Computed values

According to r2SCAN meta-GGA, Zr3Si2As4 (space group Pnma) has a net moment of 0.00 μB/formula unit.
According to r2SCAN meta-GGA, Li₂MnSeO₆ (space group Pnn2) (remark: another spin order may be lower) has a net moment of 3.0 μB/formula unit.
According to r²SCAN+SOC, Ce₂NBi (space group P4/nmm) has a net moment of 1.82 μB/formula unit.
At the HSE12s level, TiMnPt₂ (space group I4/mmm) (remark: other calculations of this phase find no net moment) shows a net moment of 4.80 μB/formula unit.
According to r2SCAN meta-GGA, Ba₂Ca₂As₂O (space group I4/mmm) has a net moment of 0.00 μB/formula unit.
According to HSEsol, SrAgSF (space group P4/nmm) has a net moment of 0.00 μB/formula unit.
According to r²SCAN+rVV10, CsBaSb (space group P6₃/mmc) has a net moment of 0.00 μB/formula unit.
According to r2SCAN meta-GGA, NiBeGa₂ (space group P4mm) has a net moment of 0.00 μB/formula unit.